{"formula": "TiIn3", "sg": "I4/mmm", "xc": "r²SCAN", "E_above_hull [meV/atom]": 91, "cohesive energy per atom [eV per atom]": 3.10, "DOS at the Fermi level [per eV per atom]": 0.45, "bare electronic specific heat coefficient γ [mJ/(mol K²)]": 4.20, "density ρ [g/cm^3]": 7.75}